Computed values

Within DFT-PBEsol, a (100) thin film of Pt2Pd2Sn intermetallic (~9 Å slab cut parallel to {100} of the tetragonal parent structure, with Co occupying the outermost Pd sites) is found to have a work function φ of 4.70 eV.